Simulation summary

Na2AuNpO6 (space group C2/m); r²SCAN; distance to the next valence band 0.08 eV
LaPtF7 (space group P2_1/c); r²SCAN; distance to the next valence band 0.00 eV